crystal	symmetry	system	functional	result	observed
GaAl3Sb3As	Pmm2	-	SevenNet-l3i5 (machine-learned potential)	softest optical mode frequency at q = 0 (negative if unstable) 56.80 cm-1	-
orthorhombic Sr2MgSb2	Cmc21	-	PET-OMat-S (machine-learned potential)	softest optical mode frequency at q = 0 (negative if unstable) 58.14 cm-1; lattice thermal conductivity at 300 K, averaged over x, y and z 1.623 W/m·K; isotopically pure lattice thermal conductivity κ_pure at 300 K, averaged over x, y and z 1.634 W/m·K	-
monoclinic ordered Sr2SeBr0.5Cl1.5	Cm	-	DFT (r2SCAN)	softest optical mode frequency at q = 0 (negative if unstable) 60.94 cm-1; average high-frequency dielectric constant 3.382; orientationally averaged refractive index in the long-wavelength limit 1.839	-
In3AlP3Sb	Pmm2	+3% biaxial strain in the (100) plane, other dimensions held	DFT (r2SCAN)	softest optical mode frequency at q = 0 (negative if unstable) 63.93 cm-1	-
ceria (CeO2)	Fm-3m	-4.5% biaxial strain in the (110) plane	LDA+U	softest optical mode frequency at q = 0 (negative if unstable) 312.6 cm-1; average high-frequency dielectric constant 6.491; orientationally averaged refractive index in the long-wavelength limit 2.548	unstrained CeO2 (fluorite, Fm-3m): electronic permittivity = 5.31, refractive index = 2.2 (infrared)
tetragonal ordered Hf0.5Zr0.5Au4	P4/m	-	DFT (r2SCAN)	softest optical mode frequency at q = 0 (negative if unstable) 48.30 cm-1	-
rhombohedral CaMnF6	R-3	-4.5% uniaxial strain along [0001]	SevenNet-l3i5 (machine-learned potential)	softest optical mode frequency at q = 0 (negative if unstable) 41.09 cm-1	-
tetragonal ScZrCuZn	P4mm	-	MACE-MPA-0 (machine-learned potential)	softest optical mode frequency at q = 0 (negative if unstable) 98.00 cm-1	-
cubic Rb2LiCdF6	Fm-3m	-	PET-MAD-S 1.6 (machine-learned potential)	softest optical mode frequency at q = 0 (negative if unstable) 90.78 cm-1	-
orthorhombic TaPd2	Immm	-2.25% biaxial strain in the (100) plane	SevenNet-l3i5 (machine-learned potential)	softest optical mode frequency at q = 0 (negative if unstable) 99.48 cm-1	-
cubic ZnAg3	Pm-3m	-	rev-vdW-DF2	softest optical mode frequency at q = 0 (negative if unstable) 76.82 cm-1	-
tetragonal CaCo2Si2	I4/mmm	+1% uniaxial strain along [110]	hybrid DFT (HSE06)	softest optical mode frequency at q = 0 (negative if unstable) 211.1 cm-1	-